r2SCAN meta-GGA predicts that HfVAl (Imma, #74) has a density of states at the Fermi level with spin-orbit coupling of 0.76 per eV per atom and a binding energy per atom relative to free atoms (SOC included) of 5.09 eV/atom.